Simulation summary

Formula  Space group  Method  Result
Be3 Mn4  P6/mmm  r2SCAN  theoretical density 5.50 g cm⁻³; decomposition energy (negative if stable) 91 meV/atom; cohesion energy 3.54 eV/atom; Fermi-level density of states 0.48 per eV per atom
F8 Ge1 Pb1  C2/m  r2SCAN  theoretical density 5.19 g cm⁻³; decomposition energy (negative if stable) 6 meV/atom; cohesion energy 3.66 eV/atom